Computed values

We ran r2SCAN, with faces that PET-OMat relaxed and DFT didn't on K3Zn2F7 in I4/mmm and found that its nanoparticle formation energy at a size of 5 nm, from slabs relaxed only with a machine-learned interatomic potential is -2.823 eV per atom.